AuNbRh2 (Pmmn) by DFT (r2SCAN) -> spectral position of the reflectivity minimum 540 nm, R at the reflectance dip 57 %
Fr2Te2Se3 (C2/m) by r2SCAN+rVV10 -> spectral position of the reflectivity minimum 460 nm, R at the reflectance dip 30 %
Ca3In3PdSn2 (P-62m) by DFT (r2SCAN) -> spectral position of the reflectivity minimum 430 nm, R at the reflectance dip 48 %
Ba2CuS3 (Immm) by r2SCAN+rVV10 -> spectral position of the reflectivity minimum 720 nm, R at the reflectance dip 15 %
C5Ru6Th2 (P4/mbm) by DFT (r2SCAN) -> spectral position of the reflectivity minimum 400 nm, R at the reflectance dip 47 %
La5Ru2Bi (I4/mcm) by DFT (r2SCAN) -> spectral position of the reflectivity minimum 450 nm, R at the reflectance dip 47 %
PdSe2 (Pa-3) by DFT (r2SCAN) -> spectral position of the reflectivity minimum 630 nm, R at the reflectance dip 39 %
Al2AuSr (Cmcm) by DFT (r2SCAN) -> spectral position of the reflectivity minimum 580 nm, R at the reflectance dip 47 %
MgZrAs (P4/nmm) by DFT (r2SCAN) -> spectral position of the reflectivity minimum 600 nm, R at the reflectance dip 40 %
Ga3IrY2 (P63/mmc) by DFT (r2SCAN) -> spectral position of the reflectivity minimum 400 nm, R at the reflectance dip 45 %
Y6Sb2Te3Se (C2/m) by r2SCAN+rVV10 -> spectral position of the reflectivity minimum 660 nm, R at the reflectance dip 21 %
AcAlSiZn2 (Imm2) by DFT (r2SCAN) -> spectral position of the reflectivity minimum 570 nm, R at the reflectance dip 53 %
Al2GaNi2 (P-3m1) by DFT (r2SCAN) -> spectral position of the reflectivity minimum 420 nm, R at the reflectance dip 40 %
Au4SnSr2Zn3 (P-4m2) by DFT (r2SCAN) -> spectral position of the reflectivity minimum 690 nm, R at the reflectance dip 70 %
FeNi2Ti (P4/mmm) by DFT (r2SCAN) -> spectral position of the reflectivity minimum 420 nm, R at the reflectance dip 58 %
CaAu3 (Pmmn) by DFT (r2SCAN) -> spectral position of the reflectivity minimum 700 nm, R at the reflectance dip 66 %
CrFeGaMn (I-4m2) by DFT (r2SCAN) -> spectral position of the reflectivity minimum 440 nm, R at the reflectance dip 47 %
La6PTe3S2 (C2/m) by r2SCAN+rVV10 -> spectral position of the reflectivity minimum 600 nm, R at the reflectance dip 12 %
CN5Ti6 (C2/m) by DFT (r2SCAN) -> spectral position of the reflectivity minimum 500 nm, R at the reflectance dip 16 %
RbMnRuAs2 (I-4m2) by DFT (r2SCAN) -> spectral position of the reflectivity minimum 520 nm, R at the reflectance dip 32 %
Sc5Cu2Ga5 (C2/m) by DFT (r2SCAN) -> spectral position of the reflectivity minimum 670 nm, R at the reflectance dip 51 %
TiTaNbPd (F-43m) by DFT (r2SCAN) -> spectral position of the reflectivity minimum 410 nm, R at the reflectance dip 62 %
Ca2InZn3 (Cm) by DFT (r2SCAN) -> spectral position of the reflectivity minimum 720 nm, R at the reflectance dip 63 %
Au2Cu2Ti (C2/m) by DFT (r2SCAN) -> spectral position of the reflectivity minimum 480 nm, R at the reflectance dip 48 %